Calculated properties

KAuH2 (potassium gold hydride) [Immm] was studied in vdW-DF-cx, where its cell volume V (Z = 4) equals 292.2 Å³ and its volume per atom equals 18.26 Å³.
Within r²SCAN, CaBe2P2 [P-3m1] is found to have a volume of the unit cell of 80.31 Å³, a number of formula units Z of 1 and a volume per atom of 16.06 Å³.
SnPbGe2 (tin lead germanide) [Pmc2_1] was studied in r2SCAN+rVV10, where its cell volume V equals 238.4 Å³ and its number of atoms in the cell equals 8.
BaZnSe2 [Pnma] was studied in PET-MAD-S 1.6 (machine-learned potential), where its volume of the conventional unit cell (Z = 4) equals 469.8 Å³.
Within r2SCAN+SOC, AgIn3Sb2Te2 [P-4m2] is found to have a unit cell volume (8 atoms) of 277.8 Å³.
Within HSEsol, orthorhombic LaYO3 [Pnma] is found to have a cell volume V of 296.6 Å³, a number of formula units Z of 4 and a volume per atom of 14.83 Å³.
Within r²SCAN, Li2CdCl4 (lithium cadmium chloride) [Cmmm] is found to have a unit cell volume of 291.1 Å³ and a number of formula units Z of 2.
Within GGA-PBE, YAlO3 (yttrium orthoaluminate) [R-3c] is found to have a volume of the conventional unit cell (hexagonal axes) of 311.8 Å³, a number of atoms in the cell of 30 and a volume per atom of 10.39 Å³.
La2PtGa intermetallic [P2_1/m] was studied in MACE-MPA-0 (machine-learned potential), where its unit cell volume (8 atoms) equals 212.4 Å³ and its volume per atom equals 26.55 Å³.
Within r2SCAN+D4, AlSbO3 [R-3] is found to have a unit-cell volume (hexagonal axes, Z = 6) of 419.1 Å³.
NaLiGeF6 [P312] was studied in r2SCAN+rVV10, where its unit-cell volume (9 atoms) equals 103.9 Å³.
Within r²SCAN, KTeF5 [Pbcm] is found to have a volume of the unit cell of 485.8 Å³ and a number of atoms in the cell of 28.